Computed values

According to r²SCAN linear response, Tl2TiCl5 [P4/mmm] has a magnon bandwidth from linear-response theory of 37 meV, a Curie-Weiss temperature from linear response of -70 K and a spin-wave speed c from linear-response exchange parameters of 26.6 km s⁻¹.
At the r²SCAN linear response level, Nd2Cu2O5 [Pbam] shows a magnon bandwidth from linear-response theory of 382 meV, a Curie-Weiss temperature from linear response of -231 K, a spin-wave speed c from linear-response exchange parameters of 137.0 km s⁻¹ and a Néel temperature in the mean-field approximation (linear response) of 415 K.
At the r²SCAN linear response level, BaFe2O4 (barium monoferrite) [P21] shows a magnon bandwidth from linear-response theory of 176 meV, a Curie-Weiss temperature from linear response of -1445 K and a spin-wave speed c from linear-response exchange parameters of 53.4 km s⁻¹.
At the r²SCAN linear response level, Ca3Fe2O5Br2 [I4mm] shows a magnon bandwidth from linear-response theory of 125 meV, a Curie-Weiss temperature from linear response of -968 K and a spin-wave speed c from linear-response exchange parameters of 47.7 km s⁻¹.
According to r²SCAN linear response, Sr2CuO3 (distrontium copper trioxide) [Immm] has a magnon bandwidth from linear-response theory of 498 meV, a Curie-Weiss temperature from linear response of -345 K, a spin-wave speed c from linear-response exchange parameters of 292.5 km s⁻¹ and a Néel temperature in the mean-field approximation (linear response) of 467 K.
According to r²SCAN linear response, CsMnScTe3 [Cmcm] has a magnon bandwidth from linear-response theory of 31 meV, a Curie-Weiss temperature from linear response of -306 K and a spin-wave speed c from linear-response exchange parameters of 20.0 km s⁻¹.